Calculations on Co3 Ni1 Pd2 Pt2 [P-4m2] with DFT-r2SCAN (remark: another spin order may be lower) yield a magnetic moment of 8.6 μB/formula unit.

With PBEsol+U, we obtain for F6 In2 Mn1 Zn1 [Fm-3m] (remark: other calculations of this phase find no net moment) a total magnetic moment per formula unit of 5.0 μB.

Calculations on Na1 Pb2 Sb1 Te4 [Cm] with r²SCAN+rVV10 yield a total magnetic moment of 0.00 μB per formula unit.

Calculations on Ge2VSbS5 [P3m1] with DFT (LDA) (remark: another spin order may be lower) yield a magnetic moment of 2.00 μB/formula unit.